Calculated properties

r²SCAN predicts that titanium carbosilicide [No. 194] has a volume of the conventional unit cell (12 atoms) of 144.1 Å³. HSE gives Ba1 Cu1 Sb1 [No. 63] a unit-cell volume (Z = 4) of 353.4 Å³. GGA-PBE predicts that VWO5 [I4mm] has a unit cell volume (14 atoms) of 236.7 Å³. r²SCAN predicts that MgNbCo2 [Fm-3m] has a cell volume of 223.0 Å³ and a number of formula units Z of 4. GGA-PBE gives bcc Fe [Im-3m] a unit cell volume of 22.89 Å³ and a number of atoms in the cell of 2. r²SCAN predicts that Ce2 N2 Se1 [No. 194] has a volume of the unit cell (Z = 2) of 187.7 Å³. PET-OMAD-S (machine-learned potential) predicts that N4 Sc3 Ta1 [No. 65] has a cell volume (16 atoms) of 172.5 Å³. MACE-MPA-0 (machine-learned potential) gives B4 Pb1 Zn1 [No. 47] (remark: doubtful: it relaxed to a cell whose proportions differ from the given one's by over 8%) a unit cell volume (Z = 1) of 71.10 Å³ and a volume per atom of 11.85 Å³. r2SCAN+D3(BJ) gives boron monophosphide [No. 166] a unit-cell volume (hexagonal axes, Z = 6) of 138.4 Å³. Stillinger-Weber (force field) predicts that Hg3Cd5S7Se [P3m1] has a cell volume of 404.5 Å³ and a number of formula units Z of 1. SevenNet-l3i5 (machine-learned potential) gives Mg5S4Te [I-4] a volume of the unit cell (20 atoms) of 498.9 Å³. GGA-PBE predicts that C1 Si3 [No. 12] has a unit cell volume (Z = 4) of 251.5 Å³ and a volume per atom of 15.72 Å³. PBE0 gives Mg3 S3 Se2 Zn2 [No. 8] a unit cell volume of 456.9 Å³, a number of formula units Z of 2 and a volume per atom of 22.84 Å³. SevenNet-l3i5 (machine-learned potential) predicts that HfZrO4 [P-4m2] has a conventional cell volume of 69.07 Å³ and a number of atoms in the cell of 6. MACE-MPA-0 (machine-learned potential) predicts that RuAuZnSn [F-43m] has a unit cell volume (16 atoms) of 265.5 Å³. GGA-PBE gives Au1 Na2 Sb1 [No. 63] a cell volume V (Z = 4) of 422.7 Å³.